Calculated properties

Within r2SCAN+rVV10, Ba6Pd2As [C2/m, No. 12] is found to have a Drude plasma frequency of 1.47 eV, an RMS Fermi velocity of 2.94 ×10⁵ m/s, a ρ·λ of 70.7 ×10⁻¹⁶ Ω m², a lowest Drude plasma frequency of 1.24 eV, a maximum plasma frequency of 1.65 eV and a product of resistivity and electron mean free path along the most favourable axis of 56.7 ×10⁻¹⁶ Ω m².

Within r2SCAN+rVV10, 1L SnS on a TaS2 electrode is found to have an unrelaxed interfacial cleavage energy of 0.443 J m-2, an interfacial spacing of 2.93 Å, a WF of the contact of 6.11 eV and a change in vacuum level upon adsorption of the 2D material of -1.13 eV.

Sr2IrO3 [Immm, No. 71] was studied in r²SCAN, where its mean atoms-in-molecules (AIM) charge on Sr equals 1.56 e, its mean atoms-in-molecules (AIM) charge on Ir equals 0.75 e and its mean atoms-in-molecules (AIM) charge on O equals -1.29 e.

Within r²SCAN, ScCoSi2 [Pnma] is found to have a stiffness coefficient c11 of 304 GPa, a stiffness coefficient c12 of 92.7 GPa, a stiffness coefficient c13 of 38.5 GPa, a stiffness coefficient c22 of 281 GPa, a stiffness coefficient c23 of 85.6 GPa and a stiffness coefficient c33 of 325 GPa.

When unstrained MoSe2 (hexagonal, P63/mmc) is measured, the density is 6.9 g/cm³ (298 K). Within r2SCAN+rVV10, MoSe2 [C2/m] (+2.25% biaxial strain in the (100) plane) is found to have a unit-cell parameter a of 13.52 Å, a b lattice parameter of 3.369 Å, a lattice parameter c of 6.066 Å, a mass per unit volume of 6.631 g/cm^3, a mean distance to the closest neighbouring atom of 2.545 Å and a d_min(Mo–first shell) of 2.509 Å.

Within r²SCAN, MgCdSe2 [Cm] (remark: signs depend on the cell's orientation) is found to have a SHG coefficient d31 of -7.72 pm/V, a SHG coefficient d11 of -5.37 pm/V, a SHG coefficient d12 of 5.30 pm/V, a SHG coefficient d33 of 4.84 pm/V, a SHG coefficient d32 of 2.97 pm/V and a SHG coefficient d13 of -0.97 pm/V.

YMg7 [I4/mmm, No. 139] was studied in r²SCAN, where its stiffness coefficient c11 equals 51.3 GPa, its stiffness coefficient c12 equals 39.8 GPa, its stiffness coefficient c13 equals 32.1 GPa, its stiffness coefficient c33 equals 55.0 GPa, its stiffness coefficient c44 equals 42.3 GPa and its stiffness coefficient c66 equals 39.2 GPa.

Within r²SCAN, CuHgBeAlTe4 [I-4] is found to have a volume of 27.8 Å³ per atom.